{"formula": "GaN0.929As0.071", "sg": "P63mc", "case": "random alloy", "xc": "r2SCAN", "mixing energy per atom (ΔE_mix) [meV atom⁻¹]": 95.3, "ΔH_mix/[x(1 − x)] [eV per shared site]": 2.873, "volumetric mass density [g/cm^3]": 6.09, "excess volume relative to Vegard's law [%]": -0.1}
{"formula": "Pb0.25Sn0.75O", "sg": "P4/nmm", "case": "random alloy", "xc": "r2SCAN+rVV10", "mixing energy per atom (ΔE_mix) [meV atom⁻¹]": -11.6, "ΔH_mix/[x(1 − x)] [eV per shared site]": -0.123, "volumetric mass density [g/cm^3]": 7.27, "excess volume relative to Vegard's law [%]": 0.7}
{"formula": "CdGe0.25Si0.75As2", "sg": "I-42d", "case": "random alloy", "xc": "r2SCAN+rVV10", "mixing energy per atom (ΔE_mix) [meV atom⁻¹]": 0.6, "ΔH_mix/[x(1 − x)] [eV per shared site]": 0.013, "volumetric mass density [g/cm^3]": 5.22, "excess volume relative to Vegard's law [%]": 0.0}
{"formula": "Ti0.9Zr0.1S3", "sg": "P21/m", "case": "random alloy", "xc": "r2SCAN+rVV10", "mixing energy per atom (ΔE_mix) [meV atom⁻¹]": 3.2, "ΔH_mix/[x(1 − x)] [eV per shared site]": 0.142, "volumetric mass density [g/cm^3]": 3.27, "excess volume relative to Vegard's law [%]": 0.3}
{"formula": "Sr0.75Ba0.25NbO3", "sg": "Pm-3m", "case": "random alloy", "xc": "r2SCAN", "mixing energy per atom (ΔE_mix) [meV atom⁻¹]": 0.6, "ΔH_mix/[x(1 − x)] [eV per shared site]": 0.016, "volumetric mass density [g/cm^3]": 6.01, "excess volume relative to Vegard's law [%]": -0.1}
{"formula": "BN0.75P0.25", "sg": "P21/m", "case": "random alloy", "xc": "r2SCAN+rVV10", "remark": "The cell didn't keep the structure that is given, since its atoms moved up to 1.9 Å from their sites and it was strained by 19%, so its values are those of a distorted form", "mixing energy per atom (ΔE_mix) [meV atom⁻¹]": 187.2, "ΔH_mix/[x(1 − x)] [eV per shared site]": 1.997, "volumetric mass density [g/cm^3]": 1.89, "excess volume relative to Vegard's law [%]": 25.7}
{"formula": "Cu2Hg0.5Co0.5SnS4", "sg": "I-42m", "case": "random alloy", "xc": "r2SCAN", "mixing energy per atom (ΔE_mix) [meV atom⁻¹]": 5.2, "ΔH_mix/[x(1 − x)] [eV per shared site]": 0.167, "net spin magnetic moment per atom [Bohr magnetons per atom]": 0.00, "volumetric mass density [g/cm^3]": 5.15, "excess volume relative to Vegard's law [%]": -0.1}
{"formula": "Ga0.9Sc0.1TaO4", "sg": "P2/c", "case": "random alloy", "xc": "r2SCAN", "mixing energy per atom (ΔE_mix) [meV atom⁻¹]": 3.6, "ΔH_mix/[x(1 − x)] [eV per shared site]": 0.238, "volumetric mass density [g/cm^3]": 8.07, "excess volume relative to Vegard's law [%]": 0.0}
{"formula": "CuGaSSe", "sg": "I-42d", "case": "random alloy", "xc": "r2SCAN", "mixing energy per atom (ΔE_mix) [meV atom⁻¹]": 8.0, "ΔH_mix/[x(1 − x)] [eV per shared site]": 0.064, "volumetric mass density [g/cm^3]": 5.04, "excess volume relative to Vegard's law [%]": -0.1}
{"formula": "Bi2O2Te0.375Se0.625", "sg": "I4/mmm", "case": "random alloy", "xc": "r2SCAN", "mixing energy per atom (ΔE_mix) [meV atom⁻¹]": 6.1, "ΔH_mix/[x(1 − x)] [eV per shared site]": 0.130, "volumetric mass density [g/cm^3]": 9.35, "excess volume relative to Vegard's law [%]": 1.0}
{"formula": "CuGaS0.75Se1.25", "sg": "I-42d", "case": "random alloy", "xc": "r2SCAN", "mixing energy per atom (ΔE_mix) [meV atom⁻¹]": 7.1, "ΔH_mix/[x(1 − x)] [eV per shared site]": 0.061, "volumetric mass density [g/cm^3]": 5.17, "excess volume relative to Vegard's law [%]": -0.1}
{"formula": "Sc0.5Ta0.5CoGe", "sg": "Pnma", "case": "random alloy", "xc": "r2SCAN", "mixing energy per atom (ΔE_mix) [meV atom⁻¹]": 23.4, "ΔH_mix/[x(1 − x)] [eV per shared site]": 0.281, "volumetric mass density [g/cm^3]": 9.29, "excess volume relative to Vegard's law [%]": -0.1}